Calculations on Br2Co2O (I-4m2, #119) with DFT-r2SCAN yield a theoretical density of 4.74 g cm⁻³, a formation energy ΔE_cp relative to the most competing phases of 97 meV per atom and a cohesion energy of 3.76 eV atom⁻¹.
With r2SCAN+rVV10, we obtain for Cl2Pt2Te (Ibam, #72) a formation energy from the elements of -0.50 eV atom⁻¹.